{"compound": "As3Ba3In", "space_group": "Pnma, #62", "method": "r2SCAN+rVV10", "compression modulus [GPa]": 35}
{"compound": "AuSn2Zr", "space_group": "P4/mmm, #123", "method": "r²SCAN", "bare conduction-electron plasma energy E_p [eV]": 5.74, "smallest principal value of unscreened ħω_p [eV]": 5.65, "first (lowest) plasmon energy [eV]": 14.67, "LSPR quality factor −ε′/ε″ (λ = 633 nm)": 0.12, "percentage of solar radiation absorbed by an opaque slab [%]": 34, "fraction of daylight transmitted by a 10-nm-thick film [%]": 18}
{"compound": "C14H14MnN4O4", "space_group": "Iba2, #45", "method": "r2SCAN+rVV10", "manganese 3d occupation number per atom": 5.2, "occupied Mn 3d band centre relative to the VBM [eV]": -1.87, "carbon 2p occupation number per atom": 2.5, "occupied C 2p band centre relative to the VBM [eV]": -5.98, "oxygen 2p occupation number per atom": 4.7, "occupied O 2p band centre relative to the VBM [eV]": -4.96}
{"compound": "ordered Zr0.75Ti0.25Te", "space_group": "Pmn21, #31", "method": "r²SCAN", "zirconium 4d occupation number per atom": 3.3, "zirconium 4d band centre (filled states only, Fermi level at zero) [eV]": -2.41, "titanium 3d occupation number per atom": 3.0, "titanium 3d band centre (filled states only, Fermi level at zero) [eV]": -1.70, "tellurium 5s occupation number per atom": 1.7, "tellurium 5s band centre (filled states only, Fermi level at zero) [eV]": -12.48}
{"compound": "Al6Cu6Sr", "space_group": "Immm, #71", "method": "r²SCAN", "average partial charge on strontium by Bader partitioning [e]": 1.20, "average partial charge on copper by Bader partitioning [e]": -0.92, "average partial charge on aluminum by Bader partitioning [e]": 0.72}
{"compound": "Br6CaRbSc", "space_group": "P-31c, #163", "method": "r2SCAN+rVV10", "energy above the hull (EAH) [meV per atom]": 23, "atomization energy per atom [eV per atom]": 3.87, "ρ [g/cm^3]": 3.35}
{"compound": "Ac2LaNpO8", "space_group": "P2/m, #10", "method": "r²SCAN", "r2SCAN band gap before spin-orbit correction [eV]": 0.89}
{"compound": "Sc3Rh7P4", "space_group": "C2/m", "method": "r²SCAN", "avg. Im ε_inter for λ from 800 to 2500 nm": 30}
{"compound": "Cs2GaO3Rb", "space_group": "C2/m, #12", "method": "r²SCAN", "magnetic moment [Bohr magnetons per atom]": 0.00}
{"compound": "NiZn3", "space_group": "I4/mmm, #139", "method": "r²SCAN", "Drude plasma energy ħΩ_p [eV]": 6.92, "Fermi velocity v_F (rms) [×10⁵ m/s]": 8.24, "interconnect figure of merit ρλ [×10⁻¹⁶ Ω m²]": 8.81, "minimum plasma frequency [eV]": 6.47, "largest intraband plasma frequency [eV]": 7.13, "figure of merit ρλ along the optimal transport axis [×10⁻¹⁶ Ω m²]": 8.64}
{"compound": "F36KNa11Rh6", "space_group": "P3, #143", "method": "r²SCAN", "ρ [g/cm^3]": 3.76, "energy above the convex hull of competing phases [meV per atom]": 29, "atomization energy per atom [eV per atom]": 3.78}
{"compound": "ZrSnSi2O7", "space_group": "C2", "method": "r²SCAN", "stiffness matrix element C11 [GPa]": 280, "stiffness matrix element C12 [GPa]": 64.0, "stiffness matrix element C13 [GPa]": 96.0, "stiffness matrix element C22 [GPa]": 149, "stiffness matrix element C23 [GPa]": 102, "stiffness matrix element C33 [GPa]": 197}
{"compound": "CrO6TiZr", "space_group": "P42nm, #102", "method": "r2SCAN+U", "chromium 3d occupation number per atom": 3.9, "occupied Cr 3d band centre relative to the VBM [eV]": -3.09, "zirconium 4d occupation number per atom": 1.7, "occupied Zr 4d band centre relative to the VBM [eV]": -3.81, "titanium 3d occupation number per atom": 1.8, "occupied Ti 3d band centre relative to the VBM [eV]": -3.69}
{"compound": "BiClTe/In2Se3-tet bilayer", "method": "r2SCAN+rVV10", "E_bind [meV/Å²]": 11.55, "interlayer distance d [Å]": 3.635}
{"compound": "lithium vanadium disulfide", "space_group": "P63/mmc, #194", "method": "r2SCAN+rVV10", "modulus of rigidity [GPa]": 55, "E-modulus [GPa]": 129}
{"compound": "Mg6TiO8", "space_group": "Fm-3m", "method": "r²SCAN", "average phonon frequency of the Mg atoms [cm^-1]": 332, "average phonon frequency of the Ti atoms [cm^-1]": 337, "average phonon frequency of the O atoms [cm^-1]": 453}
{"compound": "HfSb", "space_group": "Cmcm, #63", "method": "r²SCAN", "average partial charge on hafnium by Bader partitioning [e]": 1.24, "average partial charge on antimony by Bader partitioning [e]": -1.24}
{"compound": "AgIn2PSe2", "space_group": "I-4m2, #119", "system": "N replacing Se", "method": "r2SCAN+rVV10 with HSE06 band edges", "remark": "further charges may be stable", "number of unpaired spins in charge state 0": 1, "number of unpaired spins in charge state -1": 0.00}
{"compound": "AcCr2LaO8", "space_group": "I-4m2, #119", "method": "r2SCAN+U", "hole effective mass in the ab plane [m0]": 4.3, "effective mass of holes in the c direction [m0]": 4.8}
{"compound": "C12H14FeN4O6", "space_group": "P-1, #2", "method": "r2SCAN+rVV10", "stiffness matrix element C45 [GPa]": -9.2, "stiffness matrix element C46 [GPa]": -6.4, "stiffness matrix element C56 [GPa]": 9.1}
{"compound": "TbN", "space_group": "Fm-3m", "system": "electrons", "method": "r2SCAN + SOC", "remark": "The undoped crystal's own electrons and holes change the coefficient by 10 μV/K or more up to 10¹⁹ per cm³ at 600 K and up to 10¹⁹ at 900 K, and the second set's often at heavier doping and lower temperature too. Those values hang on the gap, and on giving electrons and holes the same relaxation time. r2SCAN usually makes a gap too narrow. In the DFT code and without spin-orbit coupling, HSE06 gives these bands a gap of 0.79 eV", "absolute Seebeck coefficient S(T = 300 K) at doping level N = 1e+18 cm⁻³ [μV/K]": -406, "absolute Seebeck coefficient S(T = 300 K) at doping level N = 1e+19 cm⁻³ [μV/K]": -216, "absolute Seebeck coefficient S(T = 300 K) at doping level N = 1e+20 cm⁻³ [μV/K]": -73}
{"compound": "CaO6Pb2Ti", "space_group": "F-43m, #216", "method": "revPBE0", "computed minimum direct band gap [eV]": 4.340}
{"compound": "CaCu2Si", "space_group": "P21/c, #14", "method": "r²SCAN", "modulus of rigidity [GPa]": 41.4, "E-modulus [GPa]": 107}
{"compound": "CaGa2S2Te2", "space_group": "C2, #5", "method": "LDA", "compression modulus [GPa]": 35}